Crystal, Space group, Case, Method, Remark, Result
C15H12O2, #4, -, r2SCAN+rVV10, -, modulus of rigidity (G) 5.2 GPa; tensile modulus 13.7 GPa; Poisson ratio 0.31; theoretical density 1.41 g/cm3; B 12.1 GPa; universal anisotropic index 0.76
Tl2ReCl4F2, #12, -, r2SCAN+rVV10, -, "m*h,a 3.3 m₀; b-axis hole mass mh,b 7.8 m₀; mh* (⊥ ab plane) 30 m₀"
(0 0 1) V2S surface, #129, S termination above V, r2SCAN+rVV10, -, on-site magnetic moment μ of the outermost V atoms 0.67 μ_B
ScZrFe2, Fm-3m, -, DFT (r2SCAN), -, average Bader volume of Sc 10.8 Å3; average Bader volume of Zr 15.6 Å3; average Bader volume of Fe 19.6 Å3
SrMgIn, #12, -, DFT (r2SCAN), -, main component Vzz of the EFG tensor at Sr 2.64 ×10²¹ V/m²; strontium electric field gradient (EFG) asymmetry parameter 0.54; size of the Sr NMR quadrupolar coupling CQ 19.4 MHz; maximum strontium nuclear quadrupole resonance (NQR) frequency 3.16 MHz; main component Vzz of the EFG tensor at Mg 0.60 ×10²¹ V/m²; magnesium electric field gradient (EFG) asymmetry parameter 0.19
BaCeNiSe4, P21/m, -, r2SCAN+rVV10, -, size of the Ni NMR quadrupolar coupling CQ 30.8 MHz; maximum nickel nuclear quadrupole resonance (NQR) frequency 15.8 MHz
MgPd5P2, #71, -, DFT (r2SCAN), -, unscreened free-carrier plasma energy ħω_p 4.32 eV; unscreened plasma energy (minimum over polarisation directions) 3.90 eV; lowest plasmon excitation energy 17.69 eV; plasmonic quality factor −ε1/ε2 at 633 nm 0.32; absorptance averaged over the solar spectrum in the opaque limit 40 %; VLT (10 nm film) 35 %
Mn4CrTe8, #12, -, r2SCAN+rVV10, -, occupation n_3d per Mn atom 5.5; occupied Mn 3d band center relative to the Fermi level -3.59 eV; occupation n_3d per Cr atom 4.9; occupied Cr 3d band center relative to the Fermi level -2.41 eV; occupation n_5s per Te atom 1.9; occupied Te 5s band center relative to the Fermi level -11.45 eV
V3Au2, #139, -, DFT-LDA, doubtful: it includes the strain energy of another functional's geometry, formation energy from the elements -0.08 eV atom⁻¹
BaAu2SnS4, #20, "point defect Au_Ba, optimal growth conditions for forming the defect", r2SCAN+rVV10 with HSE06 band edges, -, defect formation energy at mid-gap 1.42 eV
CaIr2GaAs, P4/nmm, -, hybrid DFT (HSE06), -, calculated SOC-corrected band gap 0.00 eV
Cs5S2F, C2/c, -, r2SCAN+rVV10, -, formation energy from the elements -1.68 eV atom⁻¹
Rh4Be3Si, #139, -, DFT (r2SCAN), -, volume per atom 11.0 Å^3/atom
TaIr3, #139, -, optB88-vdW, -, formation energy from the elements -0.62 eV atom⁻¹
Cd(SeH)Br, #12, -, r2SCAN+rVV10, -, band gap pressure coefficient -153 meV/GPa; calculated dE_g/d ln V 1.49 eV; calculated volume deformation potential of the minimum direct band gap 0.34 eV; B 9.8 GPa
ReOs3, #194, -, DFT (r2SCAN), -, imaginary part of the interband dielectric function at 0.5 eV 161; imaginary part of the interband dielectric function at 0.75 eV 51; imaginary part of the interband dielectric function at 1 eV 27; imaginary part of the interband dielectric function at 1.25 eV 22; imaginary part of the interband dielectric function at 1.5 eV 16; imaginary part of the interband dielectric function at 2 eV 14
TaAl, #198, -, rMS-RPBEl, -, volume per atom 17.2 Å^3/atom
C13H8O3S, C2/c, -, r2SCAN+rVV10, -, NN C–H separation 1.08 angstrom; NN C–O separation 1.22 angstrom; C–C nearest-neighbor distance 1.38 angstrom; NN O–S separation 1.45 angstrom
NaGdCu2F8, #97, -, DFT (r2SCAN), -, effective mass of conduction electrons within the a–b plane 5.8 m₀; electron effective mass along c 2.1 m₀
AgRhF6, #2, "3d core orbital of rhodium, reference: rhodium, in space group 225", DFT (r2SCAN), -, initial-state core-level shift 1.48 eV
SmCuGa3, #107, -, DFT (r2SCAN), -, Sm 5d partial density of states at the Fermi level per eV per Sm atom 0.47; Cu 3d partial density of states at the Fermi level per eV per Cu atom 0.068; Ga 4s partial density of states at the Fermi level per eV per Ga atom 0.027; Ga 4p partial density of states at the Fermi level per eV per Ga atom 0.18
RbAu, Pm-3m, face: (1 1 1), r2SCAN+rVV10, -, surface energy γ of the (111) face with its energetically favored termination 0.20 J m⁻²
Ag2Al2SeS3, #5, 300 K, DFT (r2SCAN), -, median mean free path of heat carriers 6.4 nm; median vg (heat carriers) 1.6 km/s; median heat-carrier lifetime 4.7 ps
Co2AlGe2, #164, -, r2SCAN+rVV10, -, theoretical density 7.39 g/cm3; formation energy ΔEcp relative to the most competing phases 49 meV atom⁻¹; cohesive energy 4.59 eV atom⁻¹; N(EF) 0.30 per eV per atom
TiN(001) on LiAlO2(100) (γ-LiAlO2 structure), -, -, r2SCAN+rVV10 with HSE06 band edges, -, ΦBn 1.76 eV
Zr4As3, #220, -, DFT (r2SCAN), -, elastic constant C11 276 GPa; elastic constant C12 65.1 GPa; elastic constant C44 46.5 GPa
4Hc-TaSe2, #186, -, r2SCAN+rVV10, -, formation energy from the elements -0.94 eV atom⁻¹
C5H3CuIN3S, #14, -, r2SCAN+rVV10, -, elastic constant C11 28.3 GPa; elastic constant C12 15.5 GPa; elastic constant C13 15.8 GPa; elastic constant C22 21.0 GPa; elastic constant C23 13.4 GPa; elastic constant C33 29.0 GPa
SrI2Br4, I4/mcm, -, r2SCAN+rVV10, -, formation energy from the elements -1.00 eV atom⁻¹
Na3Ce2YSe6, #12, -, r2SCAN+rVV10, -, electron effective mass at 6° from the normal to the ab plane 2.0 m₀; effective electron mass at 6° to the a direction 2.3 m₀; b-axis electron effective mass 2.3 m₀
Sr2PdCu4Sb3, #115, -, DFT (r2SCAN), -, "CIE 1976 lightness 73; a* value 1; CIELAB b* (+ yellow, − blue) 4; CIE 1976 a,b chroma 4"
Y4AgSeS2, #10, -, DFT (r2SCAN), -, volume per atom 23.0 Å^3/atom